PBEsol run on Pd₆NiAg [P4/mmm, No. 123], uniaxial [001] strain of -0.5% finished: density of states N(E) averaged over approximately EF ± 0.2 eV = 1.522 states/eV per atom, spin polarization near the Fermi level = -40.10 %, largest atomic spin magnetic moment = 0.761 μB, magnetocrystalline anisotropy energy (positive for an easy axis) = -0.011 meV atom⁻¹, volumetric magnetocrystalline anisotropy Kmc (positive for easy axis, negative for easy plane) = -0.128 MJ/m³, orbital contribution to the magnetic moment of the most magnetic element = 0.099 μB